According to r²SCAN, NdBC in P2₁2₁2₁, no. 19 has an elastic stiffness C44 of 67.0 GPa, an elastic stiffness C55 of 31.6 GPa and an elastic stiffness C66 of 67.3 GPa.
At the r²SCAN level, TiPd₃Zn in C2/c, no. 15 shows an elastic stiffness C46 of -21.2 GPa.